Calculated properties

At the rSCAN level, SnGeO4 (space group Cmmm) shows a cell volume of 127.2 Å³, a number of formula units Z of 2 and a volume per atom of 10.60 Å³.
At the PBEsol level, La3NOS2 (space group C2/m) shows a cell volume V (Z = 4) of 623.8 Å³ and a volume per atom of 22.28 Å³.
According to revTPSS, NiCoB (space group Fmmm) has a cell volume V (24 atoms) of 201.6 Å³.
At the LDA level, cubic antiperovskite Ca3NSb shows a unit cell volume of 106.9 Å³, a number of atoms in the cell of 5 and a volume per atom of 21.38 Å³.
At the PET-OMat-S (machine-learned potential) level, Mg2CaSb2 (space group P-3m1) shows a unit-cell volume (Z = 1) of 144.4 Å³.
At the PBEsol level, CsCuS6 (space group P-1) shows a unit cell volume (32 atoms) of 797.8 Å³.
At the r2SCAN level, CuIrW2 (space group I4/mmm) shows a volume of the conventional unit cell of 115.0 Å³ and a number of formula units Z of 2.
At the rigid-ion Morse (force field) level, TiSiO4 (space group F-43m) shows a unit-cell volume (Z = 4) of 480.4 Å³ and a volume per atom of 20.02 Å³.
According to AM05, CaCN2 (space group R-3m) has a cell volume V (hexagonal axes) of 174.3 Å³ and a number of atoms in the cell of 12.
According to MACE-MPA-0 (machine-learned potential), Al2BiLaO6 (space group P-3m1) has a unit cell volume (10 atoms) of 133.9 Å³.
At the PET-OMAD-S (machine-learned potential) level, Al2AsN (space group Cm) shows a unit cell volume (Z = 6) of 370.9 Å³.
According to PBEsol, C15 Ir2Sc (space group Fd-3m) has a unit cell volume of 392.9 Å³, a number of formula units Z of 8 and a volume per atom of 16.37 Å³.
According to r2SCAN, Th2MgGe2 (space group P4/mbm) has a volume of the conventional unit cell (10 atoms) of 243.6 Å³ and a volume per atom of 24.36 Å³.
According to PBEsol, Pt4Ti3 (space group I4/mmm) has a cell volume V (Z = 2) of 217.8 Å³ and a volume per atom of 15.56 Å³.
At the r²SCAN+rVV10 level, Y2C electride (space group R-3m) shows a unit-cell volume (hexagonal axes) of 206.5 Å³, a number of atoms in the cell of 9 and a volume per atom of 22.95 Å³.
At the r²SCAN+D3(BJ) level, CCl4 (space group I-42m) shows a unit cell volume of 248.1 Å³, a number of formula units Z of 2 and a volume per atom of 24.81 Å³.